According to r2SCAN, AuNpO8Pb2 [C2/m] has a volume of 15 Å³/atom.
According to r2SCAN, B2BaO7Sb2 [R32] (for T = 300 K) has a frequency below which heat is carried in 100 nm grains (50%) of 61 cm-1.
According to r2SCAN, CaHg2 [P6/mmm] has a resistivity rise at 300 K of 0.34 % per K, a resistivity at 77 K of 5.6 μΩ cm, a resistivity of 8nm wire along best of three axes at 300 K of 28 μΩ cm, a current weighted mean free path at 300 K of 6.8 nm, a Drude lifetime at 300 K of 7.4 fs and an electronic thermal conductivity by Wiedemann Franz at 300 K of 30 W/(m K).
At the DD-RSH-CAM level, IKO6Sr2 [R-3] ((11-20) in-plane biaxial strain of +1.5%) (remark: doubtful: the cells may differ in a second way, such as a distortion that only some of them made, so their differences needn't come from the stated change) shows a computed smallest direct gap of 7.370 eV.
According to PBEsol, BaCuIr2 [R3m] ((0001) in-plane biaxial strain of -3.6%) has a lowest optical phonon at the zone centre (negative if imaginary) of 59.24 cm⁻¹.
According to HSE06, C7H14Ag2N4S2 [P-1] has a computed band gap of 4.2 eV.
At the r2SCAN level, Ba4CuPt3 [Pmm2] shows a mean interband ε2 from 800 to 2500 nm of 13.
At the r2SCAN level, S8Ta4Zr [P6_3/mmc] shows a bulk modulus of 99 GPa.
According to PBEsol, CaInSiH [P3m1] has a lowest optical phonon at the zone centre (negative if imaginary) of 132.2 cm⁻¹.
According to r2SCAN, AsNi5Sc [P4/mmm] has a states at the Fermi level per eV per atom of its element (Sc 3d) of 0.049, a states at the Fermi level per eV per atom of its element (Ni 3d) of 0.25, a states at the Fermi level per eV per atom of its element (As 4s) of 0.021 and a states at the Fermi level per eV per atom of its element (As 4p) of 0.25.
At the r2SCAN+rVV10 level, C19H15F3N2 [P-1] shows a volume of 10 Å³/atom.
At the r2SCAN level, the complex formed by the hydrogen interstitial and substitutional carbon (H(i)–C(Si)) in diamond cubic silicon shows a binding energy (positive if they attract) (C_Si(0) + H_i(+1) → C_Si–H_i(+1)) of 0.47 eV, a binding energy (positive if they attract) (C_Si(0) + H_i(0) → C_Si–H_i(0)) of 1.10 eV and a binding energy (positive if they attract) (C_Si(0) + H_i(-1) → C_Si–H_i(-1)) of 0.78 eV.